When trigonal Pd₂HgSe₃ (space group P3̄m1) is calculated with DFT (r2SCAN), the total moment μ_tot is 0.00 μB per formula unit.
When Sc5Pd2 (space group Cccm) is calculated with DFT (r2SCAN), the total spin moment is 0.00 μB per formula unit.
When orthorhombic Mg₃TeS₂ (space group Cmc2₁) is calculated with DFT (r2SCAN), the total magnetic moment is 0.00 μB per formula unit.
When orthorhombic CoAlIr₄Pt₆ (space group Amm2) is calculated with optB88-vdW (remark: not the ground state), the total moment μ_tot is 2.50 μB per formula unit.